Calculated properties

According to DFT (r2SCAN), Ag12Sn2BiPb (I4/mmm) has a unit cell volume of 624.8 Å³ and a number of formula units Z of 2.
According to DFT (r2SCAN), Sc2AsS (#194) has a volume of the unit cell (8 atoms) of 154.2 Å³.
According to DFT (r2SCAN), TiNi2Cu (#123) has a unit-cell volume of 48.00 Å³, a number of formula units Z of 1 and a volume per atom of 12.00 Å³.
According to r2SCAN+rVV10, BaY2F8 (C2/m) has a cell volume (22 atoms) of 303.6 Å³.
According to DFT (PBEsol), Hf2Zr2VMoNi2 (I4mm) has a unit-cell volume (16 atoms) of 266.0 Å³.
At the WC level, PdPb2 (#140) shows a unit cell volume (12 atoms) of 282.2 Å³.
At the SevenNet-l3i5 (machine-learned potential) level, Ti2Cu3 (#129) shows a unit cell volume (Z = 2) of 138.2 Å³.
According to PET-OMAD-S (machine-learned potential), SnHg4S5 (#156) has a unit cell volume of 531.2 Å³, a number of atoms in the cell of 20 and a volume per atom of 26.56 Å³.
According to WC, Sr2SnPbO6 (#87) has a unit-cell volume (20 atoms) of 279.9 Å³.
At the DFT (r2SCAN) level, Ga5NP4 (#44) shows a volume of the conventional unit cell (20 atoms) of 364.2 Å³.
At the DFT (r2SCAN) level, TiGeO4 (#8) shows a conventional cell volume of 273.9 Å³, a number of formula units Z of 4 and a volume per atom of 11.41 Å³.
According to r2SCAN+U, MnFeSc2O6 (#157) has a unit cell volume (30 atoms) of 331.8 Å³.
At the PBE+U level, AgCoP2O7 (#4) shows a cell volume V (22 atoms) of 291.1 Å³.
According to DFT (PBEsol), Hf3N4 (Pnma) has a cell volume of 326.8 Å³ and a number of atoms in the cell of 28.
According to DFT (r2SCAN), MgZn3Se4 (#215) has a cell volume (8 atoms) of 188.8 Å³.
At the PET-OMat-S (machine-learned potential) level, Au6MgAl (#225) shows a volume of the conventional unit cell of 560.3 Å³, a number of atoms in the cell of 32 and a volume per atom of 17.51 Å³.
At the r2SCAN+D4 level, CdI2-type TiCl2 shows a volume of the unit cell (3 atoms) of 66.72 Å³ and a volume per atom of 22.24 Å³.
At the PET-OMATPES (a learned potential that was trained on r2SCAN), at its own relaxed structure and not DFT's level, OsSe2 (Pa-3) shows a unit cell volume (Z = 4) of 213.6 Å³.
At the r2SCAN+rVV10 level, Zr4Cu4Si3Ge (#6) shows a volume of the conventional unit cell of 185.7 Å³ and a number of atoms in the cell of 12.
According to DFT (r2SCAN), MnFeSi (P-62m) has a volume of the conventional unit cell (9 atoms) of 108.7 Å³.
At the DFT (r2SCAN) level, V4SiTe4S4 (#216) shows a volume of the conventional unit cell (52 atoms) of 1225 Å³.
According to DFT (r2SCAN), LuCuAs2 (#129) has a unit cell volume of 143.4 Å³ and a number of formula units Z of 2.
At the PET-OMat-S (machine-learned potential) level, Y2SeS (#160) shows a conventional cell volume (hexagonal axes) of 273.2 Å³, a number of formula units Z of 3 and a volume per atom of 22.77 Å³.
At the r2SCAN+rVV10 level, Sn5(BF4)F9 (#14) shows a cell volume (Z = 4) of 1221 Å³.